Task: estimate the DFT-r2SCAN result for Zr5Zn4Si4 (space group I4/m).
Answer: avg. Bader vol. (Zr) 15.7 Å³, avg. Bader vol. (Zn) 14.8 Å³ and avg. Bader vol. (Si) 20.8 Å³

Task: estimate the N12 result for As substituting for S (next to 2 Mo and 1 W) in a sheet of WMoS2Se2 (1 in 12) (remark: doubtful: it includes the strain energy of another functional's geometry).
Answer: substitution energy 1.96 eV